First-principles data

formula & symmetry & system & lab value & theory & remark & result \\
\hline
ordered Ba$_{0.5}$Ca$_{0.5}$Te & P6$_3$/mmc & - & - & r2SCAN+rVV10 & - & bulk modulus 36 GPa \\
wurtzite gallium arsenide & P6$_3$mc & absolute temperature 300 K & - & r2SCAN & - & frequency below which heat is carried (50%) 63 cm-1; frequency below which heat is carried (90%) 130 cm-1 \\
BaGe(AsO$_4$)$_2$ & C2/m & absolute temperature 600 K & - & r2SCAN & - & cubic forces at classical thermal displacements percent of harmonic 20; four phonon percent of heat carrying phonons scattering 24; tunnelling percent of conductivity 30 \\
CaGeF$_6$ & Fm$\bar{3}$m & mobile holes (h⁺) & - & r2SCAN with spin–orbit coupling & The holes are so heavy that they may hop rather than move in bands, which the calculation assumes & Seebeck coefficient at 300 K (doping 1e+18 per cm³) 840 μV/K; Seebeck coefficient at 300 K (doping 1e+19 per cm³) 642 μV/K; Seebeck coefficient at 300 K (doping 1e+20 per cm³) 444 μV/K; Seebeck coefficient at 300 K (doping 1e+21 per cm³) 245 μV/K \\
Sr$_3$Ru$_4$Ga$_4$ & I$\bar{4}$3m & - & - & r2SCAN & - & nearest neighbours (Ru–Ga) 2.48 Å; nearest neighbours (Sr–Ga) 3.20 Å \\
AlS2 & P-1 & - & - & LDA (VWN) & - & theoretical band gap 1.31 eV \\
KF·4H$_2$O & P2$_1$/c & - & - & r2SCAN+rVV10 & - & bulk modulus 23 GPa \\
KBaPO$_4$ (potassium barium phosphate) & Pnma & - & - & r2SCAN & - & electronic permittivity 2.75; ionic permittivity 6.69; refractive index 1.66; birefringence 0.008; reflectance below the gap 0.061; electronic polarisability 9.60 Å³ per formula unit \\
Ti$_3$Ni$_2$Zn$_3$ & P$\bar{6}$2m & - & - & r2SCAN & - & elastic constant (C11) 216 GPa; elastic constant (C12) 104 GPa; elastic constant (C13) 102 GPa; elastic constant (C33) 187 GPa; elastic constant (C44) 63.8 GPa \\
BaAg7Al5 & Imm2 & - & - & r2SCAN & - & theoretical band gap 0.00 eV \\
CdPbAsSb & I2$_1$2$_1$2$_1$ & - & - & PBEsol & - & density of states within about 0.2 eV of the Fermi level 0.129 states/eV per atom \\
cubic perovskite potassium tantalate & - & - & band gap = 3.5 eV (perovskite) & HSE06 & - & theoretical band gap 3.58 eV \\